Formula	Space group	System	Method	Remark	Result
KNaPuF6	P-31c	-	r2SCAN shifted to the HSE06 gap	-	static index of refraction (electronic only) 1.41; ε_inf 2.00; 589 nm refractive index 1.42; birefringence in the long-wavelength limit 0.038; birefringence Δn at 589 nm 0.040; νd 75
CeCrBO5	C2/c	-	r2SCAN+U	-	Nv at 300 K 3.7e+20 cm^-3; E(VB) − E(VB−1) in the spin channel of the valence-band maximum 0.48 eV; energy separation between the spin-up and spin-down valence-band maxima 1.59 eV
Ba2Ag2SeSF2	P4mm	-	r2SCAN meta-GGA	-	unsigned quadrupole coupling constant (QCC) of S 2.66 MHz; maximum sulfur nuclear quadrupole resonance (NQR) frequency 1.33 MHz; electric field gradient Vzz at F 0.57 ×10²¹ V/m²; (Vxx − Vyy)/Vzz at the F site 0.28
tetragonal Mn6AlSb(113) slab	#123	-	r2SCAN meta-GGA	-	surface energy per unit area 1.28 J m-2
orthorhombic Ag2SeO4(011) deposited on cubic CoCr2O4(110)	-	-	r2SCAN+rVV10	-	work per unit area to separate the interface into two free surfaces 1.65 J m-2; shortest distance across the interface 1.96 Å
Au5Ga2Ge2	C2/m	-	r2SCAN meta-GGA	-	per-atom electron population of the occupied Au(5d) states 9.6; occupied Au 5d band center relative to the Fermi level -5.12 eV; per-atom electron population of the occupied Ga(4s) states 1.4; occupied Ga 4s band center relative to the Fermi level -6.38 eV; per-atom electron population of the occupied Ga(4p) states 2.1; occupied Ga 4p band center relative to the Fermi level -4.22 eV
monoclinic TlIn2PaSe4	#10	-	r2SCAN+rVV10	-	ρλ product along the least favorable axis 101 ×10⁻¹⁶ Ω m²; current spin polarization -1 %
ScTi3S6	P-1	-	r2SCAN meta-GGA	-	Pugh's ratio B/G 1.38; longitudinal elastic wave velocity (vl) 6.25 km/s; transverse wave speed cT 3.80 km/s; mean sound velocity vm 4.20 km/s; Debye temperature (ΘD) 466 K; minimum lattice thermal conductivity κ_min 1.1 W/(m·K)
KReOBr4	C2/m	-	r2SCAN+rVV10	-	minimum rhenium–oxygen bond distance d_min 1.88 Å; minimum rhenium–bromine bond distance d_min 2.50 Å; minimum potassium–bromine bond distance d_min 3.26 Å
x-dicalcium silicate	-	calculated at 300 K	r2SCAN meta-GGA	-	phononic part of the thermal conductivity 1.3 W/(m·K); isotopically pure lattice thermal conductivity 1.3 W/(m·K); lattice thermal conductivity κL for 100 nm grains 1.3 W/(m·K); lattice thermal diffusivity αL 0.63 mm²/s; volumetric heat capacity at constant volume 2.10 MJ/(m³ K); mode-heat-capacity-weighted average anharmonic linewidth as a percentage of frequency 3.9
monoclinic Ag2CO3 (silver carbonate)	#11	-	r2SCAN meta-GGA	without LO-TO splitting	ω_max(Γ) 1514 1/cm
triclinic C3H10Cu2N14	#2	-	r2SCAN+rVV10	-	G-modulus 7.1 GPa; modulus of elasticity 18.7 GPa; lateral contraction ratio ν 0.32; calculated density 2.12 g/cm^3; bulk modulus 17.6 GPa; universal anisotropy index (5G_V/GR + KV/KR − 6) 0.61
tetragonal AgInGeSe4	#82	-	r2SCAN+SOC	-	intrinsic Seebeck coefficient at 900 K -551 uV/K
trigonal KNaTeCl6	#149	-	r2SCAN+SOC	-	valence-band spin splitting 0.00 meV; SOC-induced conduction-band spin splitting 180 meV
monoclinic C12H10Hg	#14	-	r2SCAN+rVV10	-	effective hole mass parallel to a 0.86 mₑ; effective mass of holes along c* 10 mₑ; hole effective mass along [010] 14 mₑ
tetragonal BaCoIrAs2	#119	-	r2SCAN meta-GGA	-	electric field gradient Vzz at As -1.15 ×10²¹ V/m²; (Vxx − Vyy)/Vzz at the As site 0.72; unsigned quadrupole coupling constant (QCC) of As 8.64 MHz; maximum arsenic nuclear quadrupole resonance (NQR) frequency 4.67 MHz